Simulation summary

r2SCAN, quasi-harmonic to first order, at constant pressure, with the electrons' part, if any predicts that full-Heusler Co<sub>2</sub>FeSi has a heat capacity at constant pressure at 300 K by r2SCAN of 89.2 J/(mol K). PET-OMAD, anharmonic (SCPH), at 300 K, on a structure that the potential relaxed and DFT didn't gives Sc2BiSe (space group P63/mmc) (temperature: 300) a volume at 300 K by SCPH in a learned potential of 22.94 Å³ per atom and a vibrational entropy at 300 K by SCPH in a learned potential of 143.6 J/(mol K).